Computed values

We ran DFT-r2SCAN on Nb3Sn on AlGaN2(0001) and found that its interfacial energy is 0.72 J/m2. When SrAu3Sn (space group I4mm) is calculated with DFT-r2SCAN, the N(EF) is 0.43 per eV per atom. When Fe3Ni2 (space group I4/mmm) is calculated with PBEsol, quasi-harmonic to first order, the orientationally averaged linear TEC α at room temperature (GGA-PBEsol) is 10.5 10⁻⁶/K, the average αL (PBEsol, 300–1000 K) is 11.1 10⁻⁶/K, the mode-averaged Grüneisen parameter at room temperature calculated with the PBEsol functional is 1.74 and the thermal pressure coefficient αK_T at room temperature (PBEsol) is 6.15 MPa/K. When Pr5Ga3 (space group I4/mcm) is calculated with DFT-r2SCAN, the worst-axis resistivity scaling figure of merit ρ0 × λ is 39.2 ×10⁻¹⁶ Ω m² and the spin polarization of the current is 6 %.